* SnSi5 in C2/m: GFN1-xTB (tight binding) unit cell volume 562.1 Å³, number of atoms in the cell 24, volume per atom 23.42 Å³
* InGaAs2 in P3m1: GFN1-xTB (tight binding) unit cell volume 201.7 Å³, number of formula units Z 2
* Nb10V7Ge3 in C2/m: DFT (r2SCAN) unit cell volume 635.2 Å³, number of atoms in the cell 40
* ordered Cs0.5Na0.5Cd4Bi3 in Pmmm: MACE-MPA-0 (machine-learned potential) unit cell volume 528.5 Å³, number of atoms in the cell 16
* FePtNi2 in Pmmm: EAM (force field) unit cell volume 46.15 Å³, number of atoms in the cell 4
* Ag8Cu8Hg8Ge7VS32 in I-4: DFT (r2SCAN) unit cell volume 2738 Å³, number of atoms in the cell 128, volume per atom 21.39 Å³
* InGaO3 in R32: MACE-MPA-0 (machine-learned potential) unit cell volume (hexagonal axes) 346.5 Å³, number of atoms in the cell 30
* CsMnFeS3 in C222_1: DFT (PBE) unit cell volume (Z = 4) 647.5 Å³
* BaNi2P2 in I4/mmm: vdW-DF3-opt1 unit cell volume 179.5 Å³, number of atoms in the cell 10, volume per atom 17.95 Å³
* rock-salt HfN in Fm-3m: DFT-LDA unit cell volume (Z = 4) 89.09 Å³
* BaPd2CTe in P4mm: DFT (PBEsol) unit cell volume (Z = 1) 103.0 Å³
* lithium calcium germanate in I-42m: r²SCAN+rVV10 unit cell volume (16 atoms) 170.6 Å³
* Ti3GaN in P4/mbm: DFT (PBEsol) unit cell volume (Z = 2) 133.8 Å³, volume per atom 13.38 Å³
* AlB2As3 in P6_3mc: DFT (PBEsol) unit cell volume 197.5 Å³, number of formula units Z 2
* La2Ir4AuSn3 in P-4m2: DFT (r2SCAN) unit cell volume 215.7 Å³, number of formula units Z 1, volume per atom 21.57 Å³
* Ti4MoRh3 in P4/mmm: DFT (r2SCAN) unit cell volume 120.1 Å³, number of formula units Z 1
* Nb11Os in Immm: GFN1-xTB (tight binding) unit cell volume 439.9 Å³, number of atoms in the cell 24
* Ir2Cu3Al3 in P-62m: optB88-vdW unit cell volume (8 atoms) 113.3 Å³
* Rb2Co3Ni6In6Sn5 in R-3m: r²SCAN+rVV10 unit cell volume (hexagonal axes) 1352 Å³, number of formula units Z 3, volume per atom 20.48 Å³
* LiTlSe2 in I-42d: DFT (PBEsol) unit cell volume (Z = 4) 427.2 Å³
* HfGeSi2O8 in P2: DFT (PBE) unit cell volume (Z = 1) 127.3 Å³
* Hf2ZrTi3NiAl2 in Pm: SevenNet-0 (machine-learned potential) unit cell volume (Z = 1) 163.4 Å³
* W3Sn in Pm-3n: SCAN+rVV10 unit cell volume 131.1 Å³, number of atoms in the cell 8
* In4P3As in Amm2: GFN1-xTB (tight binding) unit cell volume 430.6 Å³, number of formula units Z 2
* FeOCl-type zirconium nitride bromide: DFT-LDA unit cell volume (Z = 2) 123.0 Å³
* BaAu3Ni2 in P6/mmm: PET-OMat-S (machine-learned potential) unit cell volume (Z = 1) 117.8 Å³
* Nb6RhAu in Pm-3: DFT (r2SCAN) unit cell volume 139.1 Å³, number of formula units Z 1
* PbZnSe2 in R-3m: PBE+SOC unit cell volume (hexagonal axes) 296.7 Å³, number of formula units Z 3
* Zr2NiGe in P2_1/m: DFT (r2SCAN) unit cell volume 143.3 Å³, number of atoms in the cell 8
* La2YScO8 in Cm: LC-ωPBE+SOC unit cell volume 324.0 Å³, number of formula units Z 2
* SrMg6In2 in P4/mmm: WC unit cell volume (Z = 1) 227.8 Å³
* Na2Fe2B2O7 in P-31c: PBE+U unit cell volume 342.2 Å³, number of atoms in the cell 26, volume per atom 13.16 Å³